Within DFT (r2SCAN), Ir2Ti4N3 (R-3m, no. 166) is found to have a unit cell volume (hexagonal axes) of 312.1 Å³ and a number of atoms in the cell of 27.